Calculated properties

DFT-r2SCAN run on Sr2CdC3N6 (C2/m) finished: isotropically averaged linear thermal expansion coefficient (TEC) at room temperature = 8.794 ppm/K, mean Gruneisen parameter ⟨γ⟩ (300 K) = 0.962, constant-pressure heat capacity at room temperature = 211.1 J/(mol K), 298.15 K entropy = 258.8 J/(mol K)
DFT-r2SCAN run on Li2Sr3 (P42/mnm) finished: cohesive energy E_c = 1.71 eV/atom, DOS(E_F) = 0.75 per eV per atom, bare Sommerfeld coefficient = 8.90 mJ/(mol K²), ρ = 2.16 g cm⁻³